DFT results

ZrLa₂O₂ (I4/mmm) | MS1 | density of states within about 0.2 eV of the Fermi level 1.476 states/eV per atom
Hf2PSe2 (R-3m), sheet, 3 layers | DFT (r2SCAN) | density of states within about 0.2 eV of the Fermi level 0.294 states/eV per atom